Task: estimate the LMBJ result for Al3GaTe6 [P1, No. 1].
Answer: directionally averaged hole effective mass (harmonic mean) 0.703 mₑ